DFT results

r²SCAN+U gives monoclinic F2OV in C2 a ratio of bulk modulus to shear modulus of 0.72, a P-wave velocity V_P of 5.03 km/s, a shear sound velocity of 3.51 km/s, a mean sound speed of 3.81 km/s, a characteristic Debye temperature Θ of 490 K and a κ_L,min of 1.2 W m⁻¹ K⁻¹.
DFT-r2SCAN gives orthorhombic S5SbSc7 in Cmcm (remark: metallic, and in good metals electrons carry most of the heat) a ratio of bulk modulus to shear modulus of 1.98, a P-wave velocity V_P of 6.41 km/s, a shear sound velocity of 3.53 km/s, a mean sound speed of 3.93 km/s, a characteristic Debye temperature Θ of 438 K and a κ_L,min of 1.0 W m⁻¹ K⁻¹.
DFT-r2SCAN predicts that tetragonal HoMn12 in I-4m2 (remark: metallic, and in good metals electrons carry most of the heat) has a ratio of bulk modulus to shear modulus of 1.09, a P-wave velocity V_P of 4.75 km/s, a shear sound velocity of 3.05 km/s, a mean sound speed of 3.35 km/s, a characteristic Debye temperature Θ of 397 K and a κ_L,min of 0.96 W m⁻¹ K⁻¹.
DFT-r2SCAN gives hexagonal Mg8N6Zn in P63/mcm a ratio of bulk modulus to shear modulus of 1.54, a P-wave velocity V_P of 8.57 km/s, a shear sound velocity of 5.06 km/s, a mean sound speed of 5.61 km/s, a characteristic Debye temperature Θ of 721 K and a κ_L,min of 1.9 W m⁻¹ K⁻¹.
DFT-r2SCAN gives V2Rh9Pt in P4/mmm (remark: metallic, and in good metals electrons carry most of the heat) a ratio of bulk modulus to shear modulus of 1.81, a P-wave velocity V_P of 6.23 km/s, a shear sound velocity of 3.51 km/s, a mean sound speed of 3.91 km/s, a characteristic Debye temperature Θ of 486 K and a κ_L,min of 1.3 W m⁻¹ K⁻¹.
DFT-r2SCAN gives tetragonal Ag5CaF8 in I-4 a ratio of bulk modulus to shear modulus of 6.56, a P-wave velocity V_P of 3.29 km/s, a shear sound velocity of 1.17 km/s, a mean sound speed of 1.33 km/s, a characteristic Debye temperature Θ of 166 K and a κ_L,min of 0.55 W m⁻¹ K⁻¹.
DFT-r2SCAN gives CsGd(CO3)2 in P-1 a ratio of bulk modulus to shear modulus of 2.15, a P-wave velocity V_P of 4.13 km/s, a shear sound velocity of 2.22 km/s, a mean sound speed of 2.47 km/s, a characteristic Debye temperature Θ of 304 K and a κ_L,min of 0.81 W m⁻¹ K⁻¹.
DFT-r2SCAN predicts that tetragonal Ag2PrSi2 in I4/mmm (remark: metallic, and in good metals electrons carry most of the heat) has a ratio of bulk modulus to shear modulus of 1.66, a P-wave velocity V_P of 5.07 km/s, a shear sound velocity of 2.93 km/s, a mean sound speed of 3.25 km/s, a characteristic Debye temperature Θ of 361 K and a κ_L,min of 0.84 W m⁻¹ K⁻¹.
DFT-r2SCAN gives monoclinic NNb3O7Sr in Cm a ratio of bulk modulus to shear modulus of 2.56, a P-wave velocity V_P of 6.24 km/s, a shear sound velocity of 3.16 km/s, a mean sound speed of 3.54 km/s, a characteristic Debye temperature Θ of 434 K and a κ_L,min of 1.2 W m⁻¹ K⁻¹.
DFT-r2SCAN gives monoclinic Fe2Ga4Zr3 in C2/m (remark: metallic, and in good metals electrons carry most of the heat) a ratio of bulk modulus to shear modulus of 1.85, a P-wave velocity V_P of 5.36 km/s, a shear sound velocity of 3.01 km/s, a mean sound speed of 3.35 km/s, a characteristic Debye temperature Θ of 387 K and a κ_L,min of 0.96 W m⁻¹ K⁻¹.
DFT-r2SCAN predicts that tetragonal CCoTm in P42/mmc (remark: metallic, and in good metals electrons carry most of the heat) has a ratio of bulk modulus to shear modulus of 2.04, a P-wave velocity V_P of 5.12 km/s, a shear sound velocity of 2.79 km/s, a mean sound speed of 3.11 km/s, a characteristic Debye temperature Θ of 379 K and a κ_L,min of 1.0 W m⁻¹ K⁻¹.
DFT-r2SCAN gives Ag5(PO4)Se in P4/nmm a ratio of bulk modulus to shear modulus of 3.20, a P-wave velocity V_P of 3.79 km/s, a shear sound velocity of 1.78 km/s, a mean sound speed of 2.01 km/s, a characteristic Debye temperature Θ of 239 K and a κ_L,min of 0.65 W m⁻¹ K⁻¹.
DFT-r2SCAN predicts that tetragonal CPdRuY2 in P4/mmm (remark: metallic, and in good metals electrons carry most of the heat) has a ratio of bulk modulus to shear modulus of 2.40, a P-wave velocity V_P of 5.26 km/s, a shear sound velocity of 2.72 km/s, a mean sound speed of 3.04 km/s, a characteristic Debye temperature Θ of 341 K and a κ_L,min of 0.84 W m⁻¹ K⁻¹.
DFT-r2SCAN gives hexagonal Ag3As2Ca3Sb in P-62m a ratio of bulk modulus to shear modulus of 1.67, a P-wave velocity V_P of 4.41 km/s, a shear sound velocity of 2.55 km/s, a mean sound speed of 2.83 km/s, a characteristic Debye temperature Θ of 298 K and a κ_L,min of 0.66 W m⁻¹ K⁻¹.
r²SCAN+U predicts that triclinic MnO7P2 in P-1 has a ratio of bulk modulus to shear modulus of 1.62, a P-wave velocity V_P of 6.80 km/s, a shear sound velocity of 3.96 km/s, a mean sound speed of 4.39 km/s, a characteristic Debye temperature Θ of 574 K and a κ_L,min of 1.6 W m⁻¹ K⁻¹.
DFT-r2SCAN predicts that cubic CuGeIr2 in Fm-3m (remark: metallic, and in good metals electrons carry most of the heat) has a ratio of bulk modulus to shear modulus of 3.17, a P-wave velocity V_P of 4.80 km/s, a shear sound velocity of 2.26 km/s, a mean sound speed of 2.55 km/s, a characteristic Debye temperature Θ of 320 K and a κ_L,min of 0.92 W m⁻¹ K⁻¹.
DFT-r2SCAN predicts that AgTi4S8 in C2/m (remark: metallic, and in good metals electrons carry most of the heat) has a ratio of bulk modulus to shear modulus of 1.87, a P-wave velocity V_P of 4.73 km/s, a shear sound velocity of 2.64 km/s, a mean sound speed of 2.94 km/s, a characteristic Debye temperature Θ of 323 K and a κ_L,min of 0.76 W m⁻¹ K⁻¹.
r²SCAN+rVV10 predicts that La6Bi3Sb2Se in C2/m (remark: metallic, and in good metals electrons carry most of the heat) has a ratio of bulk modulus to shear modulus of 1.74, a P-wave velocity V_P of 3.77 km/s, a shear sound velocity of 2.15 km/s, a mean sound speed of 2.39 km/s, a characteristic Debye temperature Θ of 219 K and a κ_L,min of 0.42 W m⁻¹ K⁻¹.
DFT-r2SCAN gives orthorhombic AuLaY in Amm2 (remark: metallic, and in good metals electrons carry most of the heat) a ratio of bulk modulus to shear modulus of 3.02, a P-wave velocity V_P of 3.15 km/s, a shear sound velocity of 1.51 km/s, a mean sound speed of 1.70 km/s, a characteristic Debye temperature Θ of 165 K and a κ_L,min of 0.36 W m⁻¹ K⁻¹.
r²SCAN+rVV10 predicts that monoclinic AgBi6S9 in C2/m (remark: metallic, and in good metals electrons carry most of the heat) has a ratio of bulk modulus to shear modulus of 2.77, a P-wave velocity V_P of 3.31 km/s, a shear sound velocity of 1.63 km/s, a mean sound speed of 1.83 km/s, a characteristic Debye temperature Θ of 187 K and a κ_L,min of 0.43 W m⁻¹ K⁻¹.
r²SCAN+rVV10 predicts that monoclinic Ba3Mg2Sb4 in C2/m (remark: metallic, and in good metals electrons carry most of the heat) has a ratio of bulk modulus to shear modulus of 1.66, a P-wave velocity V_P of 3.62 km/s, a shear sound velocity of 2.09 km/s, a mean sound speed of 2.32 km/s, a characteristic Debye temperature Θ of 211 K and a κ_L,min of 0.41 W m⁻¹ K⁻¹.
DFT-r2SCAN predicts that LaRhPt4 in Cmmm (remark: metallic, and in good metals electrons carry most of the heat) has a ratio of bulk modulus to shear modulus of 2.42, a P-wave velocity V_P of 4.42 km/s, a shear sound velocity of 2.28 km/s, a mean sound speed of 2.56 km/s, a characteristic Debye temperature Θ of 288 K and a κ_L,min of 0.72 W m⁻¹ K⁻¹.
DFT-r2SCAN predicts that KMnP in P4/nmm has a ratio of bulk modulus to shear modulus of 1.35, a P-wave velocity V_P of 4.52 km/s, a shear sound velocity of 2.76 km/s, a mean sound speed of 3.05 km/s, a characteristic Debye temperature Θ of 320 K and a κ_L,min of 0.70 W m⁻¹ K⁻¹.
DFT-r2SCAN predicts that hexagonal As3Ca2Pd6 in P-62m (remark: metallic, and in good metals electrons carry most of the heat) has a ratio of bulk modulus to shear modulus of 3.07, a P-wave velocity V_P of 4.47 km/s, a shear sound velocity of 2.13 km/s, a mean sound speed of 2.40 km/s, a characteristic Debye temperature Θ of 270 K and a κ_L,min of 0.69 W m⁻¹ K⁻¹.
DFT-r2SCAN predicts that tetragonal Al4RhRu3 in I4/mmm (remark: metallic, and in good metals electrons carry most of the heat) has a ratio of bulk modulus to shear modulus of 1.77, a P-wave velocity V_P of 6.92 km/s, a shear sound velocity of 3.93 km/s, a mean sound speed of 4.37 km/s, a characteristic Debye temperature Θ of 550 K and a κ_L,min of 1.5 W m⁻¹ K⁻¹.
DFT-r2SCAN gives tetragonal Cr2NiRh in P4/mmm (remark: metallic, and in good metals electrons carry most of the heat) a ratio of bulk modulus to shear modulus of 1.60, a P-wave velocity V_P of 5.96 km/s, a shear sound velocity of 3.48 km/s, a mean sound speed of 3.86 km/s, a characteristic Debye temperature Θ of 494 K and a κ_L,min of 1.3 W m⁻¹ K⁻¹.
DFT-r2SCAN predicts that orthorhombic Ca3Ni4Si4 in Immm (remark: metallic, and in good metals electrons carry most of the heat) has a ratio of bulk modulus to shear modulus of 2.02, a P-wave velocity V_P of 6.29 km/s, a shear sound velocity of 3.43 km/s, a mean sound speed of 3.83 km/s, a characteristic Debye temperature Θ of 443 K and a κ_L,min of 1.1 W m⁻¹ K⁻¹.
r²SCAN+U predicts that MgMnGaO4 in P4122 has a ratio of bulk modulus to shear modulus of 2.03, a P-wave velocity V_P of 7.79 km/s, a shear sound velocity of 4.25 km/s, a mean sound speed of 4.74 km/s, a characteristic Debye temperature Θ of 647 K and a κ_L,min of 1.9 W m⁻¹ K⁻¹.
r²SCAN+rVV10 predicts that orthorhombic Ba2SSe3Ti in Immm has a ratio of bulk modulus to shear modulus of 2.02, a P-wave velocity V_P of 4.31 km/s, a shear sound velocity of 2.36 km/s, a mean sound speed of 2.63 km/s, a characteristic Debye temperature Θ of 259 K and a κ_L,min of 0.55 W m⁻¹ K⁻¹.
r²SCAN+rVV10 gives SrCaNiZn in R3m (remark: metallic, and in good metals electrons carry most of the heat) a ratio of bulk modulus to shear modulus of 2.51, a P-wave velocity V_P of 3.50 km/s, a shear sound velocity of 1.79 km/s, a mean sound speed of 2.00 km/s, a characteristic Debye temperature Θ of 195 K and a κ_L,min of 0.42 W m⁻¹ K⁻¹.
DFT-r2SCAN predicts that cubic Ba2O6RhZr in Fm-3m (remark: metallic, and in good metals electrons carry most of the heat) has a ratio of bulk modulus to shear modulus of 1.83, a P-wave velocity V_P of 6.57 km/s, a shear sound velocity of 3.69 km/s, a mean sound speed of 4.11 km/s, a characteristic Debye temperature Θ of 511 K and a κ_L,min of 1.4 W m⁻¹ K⁻¹.
r²SCAN+rVV10 predicts that triclinic C14H18F2N6O6 in P-1 has a ratio of bulk modulus to shear modulus of 2.35, a P-wave velocity V_P of 4.18 km/s, a shear sound velocity of 2.18 km/s, a mean sound speed of 2.43 km/s, a characteristic Debye temperature Θ of 352 K and a κ_L,min of 1.1 W m⁻¹ K⁻¹.